Computed values

With r2SCAN, we obtain for Nb4Mo2C3As3 in C2/c a volume of 14.0 Å³/atom. Calculations on C24H26N4O4 in P-1 with r²SCAN+rVV10 yield a hull distance of 222 meV atom⁻¹, an atomisation energy per atom of 4.90 eV per atom and a D_calc of 1.41 g cm⁻³. With r²SCAN+U, we obtain for CeCr(PO4)2 in P-3 a hull distance of 31 meV atom⁻¹ and a D_calc of 4.47 g cm⁻³. Calculations on the point defect Si(Al) in dehydroxylated pyrophyllite (Al2Si4O11) (optimal growth conditions for forming the defect) with r²SCAN+rVV10 with HSE06 band edges yield a ΔEf(q = +1) with the Fermi energy at the VBM of -2.72 eV and a ΔEf(q = -1) with the Fermi energy at the VBM of 7.53 eV. With r2SCAN, we obtain for the (10-11) surface plane of SnGe2O6 in P321 a surface formation energy of 1.56 J m-2. Calculations on Ge2S3 in C2 with r²SCAN+D4 yield a ΔEf of -0.31 eV per atom. With BEEF-vdW, we obtain for Mo2RuCu in Fm-3m a lowest q = 0 optical phonon frequency ν_opt (minus sign if imaginary) of -115.5 cm-1. With r2SCAN, we obtain for Ca2IrGe2 in P4/mbm an ωp of 2.92 eV, a vF,rms of 4.58 ×10⁵ m/s, a figure of merit ρ0λ of 27.1 ×10⁻¹⁶ Ω m², a ħω_p,min of 2.41 eV, a largest principal plasma frequency of 3.14 eV and a ρ × λ (best axis) of 23.9 ×10⁻¹⁶ Ω m². With r2SCAN, we obtain for Cs2Mg(SeO4)2·6H2O in P21/c a me* at 22° from a of 0.61 m_e, an effective electron mass m*e (∥ [101]) of 0.63 m_e and an electron effective mass along the b axis of 0.65 m_e. With r²SCAN+U, we obtain for CaMgCo2F8 in Cmmm a magnitude of e²qQ/h at the Mg site of 2.41 MHz, a highest NQR transition frequency for Mg of 0.680 MHz, a Vzz at the Co nucleus of -9.43 ×10²¹ V/m², an asymmetry parameter η of the Co EFG tensor of 0.14, a magnitude of e²qQ/h at the Co site of 95.8 MHz and a highest NQR transition frequency for Co of 20.5 MHz. Calculations on CeAc2CrO6 in Fm-3m with r²SCAN+U yield an Im ε_inter at ħω = 0.5 eV of 0.01, an Im ε_inter at ħω = 0.75 eV of 0.02, an Im ε_inter at ħω = 1 eV of 0.09, an Im ε_inter at ħω = 1.25 eV of 0.21, an Im ε_inter at ħω = 1.5 eV of 0.27 and an Im ε_inter at ħω = 2 eV of 0.62. Calculations on LiY4Ni3 in I4/mmm with r²SCAN, from the Fermi surface yield a mean plasma frequency of 4.00 eV. With HSE06, we obtain for VP2O7 in P21 an optical permittivity ε_opt of 3.34, a RI of 1.83, a birefringence magnitude of 0.156, a below-bandgap Fresnel reflectance of 0.086 and an electronic polarizability of 13.2 Å³ per formula unit. With PBEsol, we obtain for RaNiCl6 in R-3m (lattice fixed to that of RaPdCl6) a B0 of 16 GPa. Calculations on holes in SiO2 in P21/c with r²SCAN with spin–orbit coupling yield a S (300 K, doping 1e+18 cm⁻³) of 652 μV/K, a S (300 K, doping 1e+19 cm⁻³) of 454 μV/K, a S (300 K, doping 1e+20 cm⁻³) of 263 μV/K and a S (300 K, doping 1e+21 cm⁻³) of 116 μV/K. Calculations on BaPd2Ga2 in I4/mmm with r2SCAN yield a gallium 4p occupation number per atom of 2.1 and an occupied Ga 4p band center relative to the Fermi level of -2.98 eV. With HSE06, we obtain for BaCaTi2O6 in Amm2 a theoretical direct band gap of 4.41 eV and a theoretical band gap including spin-orbit coupling of 3.66 eV. With r²SCAN shifted to the HSE06 gap, we obtain for Na3AgH4 in Pmn21 a refractive index n (λ → ∞) of 1.86, an optical permittivity ε_opt of 3.47, a refractive index at a wavelength of 589 nm of 1.95, a long-wavelength birefringence of 0.013, a refractive-index anisotropy at 589 nm of 0.018 and an Abbe coefficient of 13. Calculations on YbCoH3 in Pm-3m with r2SCAN yield an absolute local spin moment on Co including SOC of 1.33 μB. With HSE06, we obtain for Mg2ZnO3 in Cmc21 a theoretical direct band gap of 4.30 eV and a theoretical band gap including spin-orbit coupling of 4.30 eV. With r²SCAN with spin–orbit coupling, we obtain for TlIn2NpO8 in Cmmm a band gap Eg including spin-orbit coupling (r2SCAN) of 0.62 eV. With r2SCAN, we obtain for Ca4Pt3Au in Pmm2 a mean Bader atomic volume of calcium of 13.9 Å3, a mean Bader atomic volume of platinum of 32.9 Å3 and a mean Bader atomic volume of gold of 32.3 Å3. Calculations on ScRhTe in F-43m with r2SCAN yield a D_calc of 7.40 g cm⁻³, a signed distance to the hull of all other phases (positive above) of -83 meV atom⁻¹ and an atomisation energy per atom of 5.11 eV per atom. With r2SCAN, we obtain for La4Cu4O4Se3S in P4mm an electron eff. mass (ab plane) of 0.44 m_e and an electron effective mass along [001] of 3.1 m_e.